Calculated properties

formula; symmetry; theory; remark; result
intermetallic Rh4CoNiZn6; I4/mmm, #139; r2SCAN; -; "unit cell volume 309.9 Å³; number of atoms in the cell 24"
silver niobium fluoride (Ag2NbF8); C2/m, #12; r2SCAN+rVV10; -; "volume of the conventional unit cell 313.7 Å³; number of formula units Z 2; volume per atom 14.26 Å³"
intermetallic Fe3Co5; Cmmm, #65; r2SCAN; -; "unit cell volume 180.8 Å³; number of atoms in the cell 16"
MoPt3Se2Te6; P3m1, #156; r2SCAN+rVV10; -; "unit-cell volume 296.5 Å³; number of formula units Z 1; volume per atom 24.71 Å³"
Ge2N4Sn; I-42d, #122; MACE-MPA-0 (machine-learned potential); -; volume of the unit cell (28 atoms) 361.4 Å³
CoPd3Ge2Si2; Pm; PBEsol; -; unit cell volume (8 atoms) 115.1 Å³
molybdenum phosphide (MoP); P-6m2, #187; PET-OMAD-S (machine-learned potential); -; "cell volume 28.15 Å³; number of formula units Z 1"
BiSSb3Te5; R3m, #160; rVV10; -; volume of the unit cell (hexagonal axes, 30 atoms) 985.9 Å³
praseodymium manganese silicide (PrMnSi); P4/nmm, #129; MACE-MPA-0 (machine-learned potential); -; volume of the unit cell (6 atoms) 122.9 Å³
rubidium magnesium iodide (Rb4MgI6); R-3c, #167; r2SCAN; -; volume of the unit cell (hexagonal axes, Z = 6) 2970 Å³
T′-CuO4Sm2; I4/mmm, #139; r2SCAN; -; unit-cell volume (Z = 2) 183.7 Å³
WPO4; Amm2; r2SCAN; doubtful: two programs disagree under PBEsol; cell volume (12 atoms) 186.6 Å³
lead tin selenide (Pb4SnSe5); I4/mmm, #139; GFN1-xTB (tight binding); -; unit cell volume (20 atoms) 504.3 Å³
KNa11Al4F24; P1; r2SCAN; -; "unit cell volume (40 atoms) 472.4 Å³; volume per atom 11.81 Å³"
indium hafnium oxide (In4HfO8); C2/m, #12; HSE06; -; cell volume V (Z = 2) 380.4 Å³
Zn2Ti3O8; R-3m; r2SCAN; -; cell volume (hexagonal axes, Z = 3) 434.5 Å³
MgGeO3; Ibca; r2SCAN; -; "unit cell volume 788.8 Å³; number of atoms in the cell 80; volume per atom 9.860 Å³"
In2PSb; P3m1, #156; PBEsol; -; "cell volume V 118.3 Å³; number of formula units Z 1; volume per atom 29.56 Å³"
NiCuAl2; R3m; LDA; -; "unit cell volume (hexagonal axes) 150.5 Å³; number of formula units Z 3; volume per atom 12.54 Å³"
WRu4NiAl2; R-3m; r2SCAN+rVV10; -; "unit cell volume (hexagonal axes, 24 atoms) 320.4 Å³; volume per atom 13.35 Å³"
Cr2Pd5Pt; I4/mmm; MACE-MPA-0 (machine-learned potential); not the ground state; "conventional cell volume 241.4 Å³; number of atoms in the cell 16; volume per atom 15.09 Å³"
AsGa2In2Sb3; P3m1, #156; OFR2; -; volume of the conventional unit cell (8 atoms) 238.6 Å³
Al5As4Ga2Sb3; R3m, #160; LDA; -; unit cell volume (hexagonal axes, Z = 3) 1040 Å³
zinc lead tin oxide (ZnPbSn2O6); R3, #146; r2SCAN; -; "unit cell volume (hexagonal axes) 378.9 Å³; number of atoms in the cell 30; volume per atom 12.63 Å³"
sodium lithium titanium chloride (Na2LiTiCl6); P-3m1, #164; SevenNet-0 (machine-learned potential); -; cell volume V (10 atoms) 266.9 Å³
B3CW6; Amm2, #38; rVV10; -; "volume of the conventional unit cell 237.1 Å³; number of atoms in the cell 20"
barium samarium germanide (BaSmGe2); Cmcm, #63; r2SCAN; -; unit-cell volume (16 atoms) 477.5 Å³
intermetallic In2Sc2Ni; Fmmm, #69; PBEsol; -; "unit cell volume (Z = 4) 393.1 Å³; volume per atom 19.66 Å³"
Fr2NaHoCl6; Fm-3m; r2SCAN+rVV10; -; "volume of the conventional unit cell 1216 Å³; number of atoms in the cell 40; volume per atom 30.41 Å³"
platinum nickel oxide (PtNi3O6); R3, #146; HSE06; -; unit-cell volume (hexagonal axes, Z = 3) 292.4 Å³
GeSiSn; Cm, #8; PBE; -; "unit cell volume 633.0 Å³; number of atoms in the cell 24"
CsCl-type CsI; Pm-3m; r2SCAN0; -; "cell volume 97.94 Å³; number of formula units Z 1"